Calculated properties

Mg2CdSe3 (Cc, #9), holes / r²SCAN + SOC / largest ratio of power factor to scattering time at 300 K: 9.8 ×10¹⁰ W/(m K² s) / largest ratio of power factor to scattering time at 600 K: 25 ×10¹⁰ W/(m K² s) / largest ratio of power factor to scattering time at 900 K: 36 ×10¹⁰ W/(m K² s)
Na2BeB2O5 (C2/c), electrons / HSE06 + SOC / largest ratio of power factor to scattering time at 300 K: 3.2 ×10¹⁰ W/(m K² s) / largest ratio of power factor to scattering time at 600 K: 8.8 ×10¹⁰ W/(m K² s) / largest ratio of power factor to scattering time at 900 K: 16 ×10¹⁰ W/(m K² s)
SnSO4 (P-1), holes / r²SCAN + SOC / largest ratio of power factor to scattering time at 300 K: 4.9 ×10¹⁰ W/(m K² s) / largest ratio of power factor to scattering time at 600 K: 12 ×10¹⁰ W/(m K² s) / largest ratio of power factor to scattering time at 900 K: 20 ×10¹⁰ W/(m K² s)
Ba3SrSb2O9 (P-1), electrons / r²SCAN + SOC / largest ratio of power factor to scattering time at 300 K: 2.7 ×10¹⁰ W/(m K² s) / largest ratio of power factor to scattering time at 600 K: 7.5 ×10¹⁰ W/(m K² s) / largest ratio of power factor to scattering time at 900 K: 12 ×10¹⁰ W/(m K² s)
K2ZnSi2O6 (C2221), electrons / r²SCAN + SOC / largest ratio of power factor to scattering time at 300 K: 2.8 ×10¹⁰ W/(m K² s) / largest ratio of power factor to scattering time at 600 K: 7.9 ×10¹⁰ W/(m K² s) / largest ratio of power factor to scattering time at 900 K: 15 ×10¹⁰ W/(m K² s)
MgZnSeS (R3m, #160), holes / r²SCAN + SOC / maximum PF/τ at 600 K with a Seebeck coefficient of at least 100 μV/K in magnitude: 19 ×10¹⁰ W/(m K² s)
MgGa2Se4 (I-4), electrons / r²SCAN + SOC / maximum PF/τ at 300 K with a Seebeck coefficient of at least 100 μV/K in magnitude: 1.9 ×10¹⁰ W/(m K² s) / maximum PF/τ at 600 K with a Seebeck coefficient of at least 100 μV/K in magnitude: 5.0 ×10¹⁰ W/(m K² s)
TbRhSi3 (I4mm, #107), holes / r²SCAN + SOC (remark: The undoped crystal's own electrons and holes change the coefficient by 10 μV/K or more up to 10²¹ per cm³ at 300 K, up to 10²¹ at 600 K and up to 10²¹ at 900 K, and the second set's often at heavier doping and lower temperature too. Those values hang on the overlap, and on giving electrons and holes the same relaxation time. In the DFT code and without spin-orbit coupling, HSE06 gives these bands no gap) / largest ratio of power factor to scattering time at 300 K: 0.41 ×10¹⁰ W/(m K² s) / largest ratio of power factor to scattering time at 600 K: 0.96 ×10¹⁰ W/(m K² s) / largest ratio of power factor to scattering time at 900 K: 1.2 ×10¹⁰ W/(m K² s)